## Ga2 Mo1 Ti3 (P-3m1), temperature: 1700, phases: both
r2SCAN meta-GGA results
crystal-to-liquid enthalpy change ΔH at 1700 K by ab initio MD: 205.8 kJ/mol
DFT-MD volume difference at 1700 K (melt minus crystal, relative to the crystal): 6.8 %
AIMD melt density at 1700 K: 5.97 g/cm3
AIMD DOS at E_F of the melt at 1700 K: 0.99 per eV and atom
crystal volume V at T = 1700 K from ab initio MD: 16.44 Å³ per atom

## Ti3TaN (Pm-3m)
r2SCAN meta-GGA results
minimum optical phonon frequency ω_min at the Γ point (imaginary modes negative): 182.2 1/cm
mean coefficient of linear thermal expansion at room temperature: 5.670 ppm/K
Grüneisen constant γ at room temperature: 1.303
constant-pressure heat capacity at room temperature: 107.65 J/(mol K)
S at 298.15 K: 122.10 J/(mol K)

## Co4 Y1 Zn1 (F-43m)
r2SCAN meta-GGA results
energy above the hull (EAH): 102 meV/atom
cohesive energy (E_coh): 4.15 eV per atom
electronic density of states at the Fermi level N(E_F): 1.01 per eV per atom
bare Sommerfeld coefficient: 14.28 mJ/(mol K²)
calculated density: 7.80 g/cm3

## Ba3Sr3NbO8 (R-3m)
r2SCAN meta-GGA results
vibrational entropy at 50 K: 54 J/(mol K)
vibrational entropy at 100 K: 150 J/(mol K)
vibrational entropy at 200 K: 320 J/(mol K)
vibrational entropy at 298 K: 444 J/(mol K)
vibrational entropy at 600 K: 688 J/(mol K)
vibrational entropy at 1000 K: 876 J/(mol K)

## Al4 Cu1 Mn3 (Pmmm), (001) in-plane biaxial strain of -2.4%
PBEsol+DMFT results
γ: 96.32 mJ/(mol K²)

## Ca3 Mg1 Ni14 (R3m)
r2SCAN meta-GGA results
energy above the hull (EAH): 0.0 meV/atom
cohesive energy (E_coh): 4.17 eV per atom
electronic density of states at the Fermi level N(E_F): 0.71 per eV per atom
bare Sommerfeld coefficient: 30.1 mJ/(mol K²)
calculated density: 6.58 g/cm3

## Cu2 Hg1 I2 Te1 (Cmc21)
r2SCAN+rVV10, harmonic results
high-to-low edge ratio of the lowest-lying vibrational band gap at the r2SCAN level (1 if no gap opens): 1.06
ZPVE (r²SCAN): 18.0 meV/atom
lattice vibrational entropy (r2SCAN, T = 298 K): 294.6 J/(mol K)

## Ba1 O8 P2 Pd1 (C2/m)
r2SCAN meta-GGA results
heat capacity C_v at 50 K: 36 J/(mol K)
heat capacity C_v at 100 K: 84 J/(mol K)
heat capacity C_v at 200 K: 155 J/(mol K)
heat capacity C_v at 298 K: 199 J/(mol K)
heat capacity C_v at 600 K: 260 J/(mol K)
heat capacity C_v at 1000 K: 283 J/(mol K)